When Ta7Ni (space group #229) (+1.5% biaxial strain in the (110) plane) is calculated with MACE-MPA-0 (machine-learned potential), the strain energy is 5.677 meV atom⁻¹ and the mean in-plane normal stress in the tension-positive convention is 3.406 GPa.
When beta-silicon nitride (+1.12% shear strain between [0001] and [1-100]) is calculated with DFT (r2SCAN), the strain energy is 0.445 meV atom⁻¹ and the τ_shear is 1.225 GPa.
When Sc3As2S (space group #71) (-3% biaxial strain in the (100) plane) is calculated with DFT (LDA), the strain energy is 23.78 meV atom⁻¹ and the mean in-plane normal stress in the tension-positive convention is -7.205 GPa.
When Si2GeSn (space group #42) (+1.5% uniaxial strain along [001]) is calculated with DFT (LDA), the strain energy is 1.556 meV atom⁻¹ and the longitudinal stress in uniaxial tension (+) or compression (−) is 1.341 GPa.
We ran PET-MAD-S 1.6 (machine-learned potential) on Sr2Lu2Cu2Se3S3 (space group #8) (+3% uniaxial strain along [010]) and found that its strain energy is 6.973 meV atom⁻¹ and its longitudinal stress in uniaxial tension (+) or compression (−) is 3.312 GPa.
We ran MACE-MPA-0 (machine-learned potential) on Co2Zn2Ge (space group #164) (-1.6% uniaxial strain along [11-20]) and found that its strain energy is 1.497 meV atom⁻¹ and its longitudinal stress in uniaxial tension (+) or compression (−) is -2.130 GPa.
When magnesium carbonate (space group #150) (-2% uniaxial strain along [0001]) is calculated with MS0, the strain energy is 2.102 meV atom⁻¹ and the longitudinal stress in uniaxial tension (+) or compression (−) is -3.213 GPa.
We ran DFT (r2SCAN) on KCuCl2 (space group #166) (+2% biaxial strain in the (0001) plane) and found that its strain energy is 0.844 meV atom⁻¹ and its mean in-plane normal stress in the tension-positive convention is 0.190 GPa.
When CaNiF6 (space group R-3) (+3% uniaxial strain along [1-100]) is calculated with DFT (PBEsol), the strain energy is 0.769 meV atom⁻¹ and the longitudinal stress in uniaxial tension (+) or compression (−) is 0.629 GPa.
We ran DFT (r2SCAN) on NaCaLaF6 (space group #143) (-2% biaxial strain in the (0001) plane) and found that its strain energy is 4.314 meV atom⁻¹ and its mean in-plane normal stress in the tension-positive convention is -2.651 GPa.
We ran PET-OMat-S (machine-learned potential) on indium(I) sulfide (space group #63) (-3% biaxial strain in the (001) plane) and found that its strain energy is 12.40 meV atom⁻¹ and its mean in-plane normal stress in the tension-positive convention is -2.798 GPa.
When MgCu2GeTe4 (space group #121) (+4.5% biaxial strain in the (001) plane, other dimensions held) is calculated with DFT (PBEsol), the strain energy is 35.53 meV atom⁻¹ and the mean in-plane normal stress in the tension-positive convention is 4.117 GPa.
We ran DFT (LDA) on InAl3P3Sb (space group Pmm2) (-1.5% biaxial strain in the (001) plane) and found that its strain energy is 3.553 meV atom⁻¹ and its mean in-plane normal stress in the tension-positive convention is -1.678 GPa.
When NiCu2 (space group #164) (+2.25% uniaxial strain along [11-20], other dimensions held) is calculated with MEAM (force field), the strain energy is 4.413 meV atom⁻¹ and the longitudinal stress in uniaxial tension (+) or compression (−) is 5.244 GPa.
We ran r²SCAN+D3(BJ) on GaAlSeS (space group #156) (-3% biaxial strain in the (0001) plane) and found that its strain energy is 19.10 meV atom⁻¹ and its mean in-plane normal stress in the tension-positive convention is -4.556 GPa.
We ran PET-OMat-S (machine-learned potential) on sphalerite (zinc(II) sulfide) (-1% uniaxial strain along [001]) and found that its strain energy is 0.298 meV atom⁻¹ and its longitudinal stress in uniaxial tension (+) or compression (−) is -0.516 GPa.